Simulation summary

compound, symmetry, theory, result
Mg4RhAg3, P4/mmm, r2SCAN, wavelength at the reflectance minimum 520 nm; reflectivity at the bottom of the spectral dip 66 %
HfRu(110)/AlSb(110) junction, -, r²SCAN+rVV10, minimum distance across the interface d_min 2.44 Å; potential step due to the interface dipole 0.20 eV